Computed values

With PBEsol+DMFT, we obtain for L12 titanium trialuminide (TiAl3) a Sommerfeld coefficient of 6.084 mJ/(mol K²).

With r²SCAN+DMFT at 600 K with a fixed double counting, we obtain for Pr2Ni3Ge5 in Ibam, #72 (remark: 4f levels left out) a magnetic-ion character at the poorer band edge in DMFT, set to 0 if gapless or if a wide band determines the gap of 0.00 % and an electronic heat capacity coefficient by DMFT of 7.6 mJ/(mol K²).

With r²SCAN, we obtain for HfPt6Sb in P4/mmm an energy above the hull (EAH) of 74 meV/atom, a cohesive energy of 6.01 eV/atom, a total density of states (TDOS) at E_F of 0.41 per eV per atom, a Sommerfeld parameter γ from the bare DOS at E_F of 7.76 mJ/(mol K²), a calculated density of 18.61 g/cm^3 and a formation energy per atom including spin-orbit coupling of -0.604 eV/atom.

With PBEsol+DMFT, we obtain for the (110) surface of RuCo2Ni2Al5 in P4mm (4.1 Å film) a Sommerfeld coefficient of 45.65 mJ/(mol K²).

Calculations on Mg2MnSe3 in Imm2 with r²SCAN+rVV10 yield a phonon entropy S_ph(50 K) of 28.8 J/(mol K), a phonon entropy S_ph(100 K) of 75.0 J/(mol K), a phonon entropy S_ph(200 K) of 151.2 J/(mol K), a phonon entropy S_ph(298 K) of 204.6 J/(mol K), a phonon entropy S_ph(600 K) of 305.4 J/(mol K) and a phonon entropy S_ph(1000 K) of 380.4 J/(mol K).

With r²SCAN, we obtain for LaAu3 in Fm-3m, #225 an energy above the hull (EAH) of 69 meV/atom, a cohesive energy of 4.25 eV/atom, a total density of states (TDOS) at E_F of 0.25 per eV per atom, a Sommerfeld parameter γ from the bare DOS at E_F of 2.36 mJ/(mol K²), a calculated density of 13.53 g/cm^3 and a formation energy per atom including spin-orbit coupling of -0.682 eV/atom.

With r²SCAN, we obtain for NbIr5Al4 in P4/mmm, #123 an energy above the hull (EAH) of 0.0 meV/atom, a cohesive energy of 6.63 eV/atom, a total density of states (TDOS) at E_F of 0.18 per eV per atom, a Sommerfeld parameter γ from the bare DOS at E_F of 4.3 mJ/(mol K²), a calculated density of 13.9 g/cm^3 and a formation energy per atom including spin-orbit coupling of -0.963 eV/atom.

With r²SCAN+rVV10, we obtain for alpha-mercury(I) molybdate (Hg2MoO4) in C2/c, #15 a phonon entropy S_ph(50 K) of 35.0 J/(mol K), a phonon entropy S_ph(100 K) of 79.1 J/(mol K), a phonon entropy S_ph(200 K) of 149.1 J/(mol K), a phonon entropy S_ph(298 K) of 200.9 J/(mol K), a phonon entropy S_ph(600 K) of 308.0 J/(mol K) and a phonon entropy S_ph(1000 K) of 392.7 J/(mol K).

Calculations on Sc4MgC2S in P-6m2 with r²SCAN yield an energy above the hull (EAH) of 23 meV/atom, a cohesive energy of 5.48 eV/atom, a total density of states (TDOS) at E_F of 0.31 per eV per atom, a Sommerfeld parameter γ from the bare DOS at E_F of 5.84 mJ/(mol K²) and a calculated density of 3.08 g/cm^3.

With r²SCAN, we obtain for Y2AgIn3 in Fmmm an energy above the hull (EAH) of 32 meV/atom, a cohesive energy of 3.59 eV/atom, a total density of states (TDOS) at E_F of 0.52 per eV per atom, a Sommerfeld parameter γ from the bare DOS at E_F of 7.32 mJ/(mol K²) and a calculated density of 7.14 g/cm^3.

With PBEsol+DMFT, we obtain for Ni8Sn in I4/mmm, #139 (-1.5% equibiaxial strain in (001)) a Sommerfeld coefficient of 80.748 mJ/(mol K²).

With r²SCAN+U, we obtain for V3O5F in Pmn21 a constant-volume heat capacity (Cv, 50 K) of 11.7 J/(mol K), a constant-volume heat capacity (Cv, 100 K) of 53.1 J/(mol K), a constant-volume heat capacity (Cv, 200 K) of 128.7 J/(mol K), a constant-volume heat capacity (Cv, 298 K) of 169.2 J/(mol K), a constant-volume heat capacity (Cv, 600 K) of 207.9 J/(mol K) and a constant-volume heat capacity (Cv, 1000 K) of 217.8 J/(mol K).

Calculations on Y3P2Te in P-3m1 with r²SCAN yield an energy above the hull (EAH) of 11 meV/atom, a cohesive energy of 5.41 eV/atom, a total density of states (TDOS) at E_F of 0.22 per eV per atom, a Sommerfeld parameter γ from the bare DOS at E_F of 3.12 mJ/(mol K²), a calculated density of 5.07 g/cm^3 and a formation energy per atom including spin-orbit coupling of -1.844 eV/atom.

With r²SCAN, we obtain for V4Mo3Sn in P4/mmm, #123 an energy above the hull (EAH) of 61 meV/atom, a cohesive energy of 4.94 eV/atom, a total density of states (TDOS) at E_F of 0.52 per eV per atom, a Sommerfeld parameter γ from the bare DOS at E_F of 9.76 mJ/(mol K²), a calculated density of 8.46 g/cm^3 and a formation energy per atom including spin-orbit coupling of -0.088 eV/atom.

With r²SCAN, we obtain for Nb2NiRh3 in Cmmm, #65 an energy above the hull (EAH) of 29 meV/atom, a cohesive energy of 6.08 eV/atom, a total density of states (TDOS) at E_F of 0.79 per eV per atom, a Sommerfeld parameter γ from the bare DOS at E_F of 11.16 mJ/(mol K²) and a calculated density of 10.6 g/cm^3.

With PBEsol+DMFT, we obtain for SrTiNiAs2 in I-4m2, #119 (in the SrVNiAs2 lattice) a Sommerfeld coefficient of 1.785 mJ/(mol K²).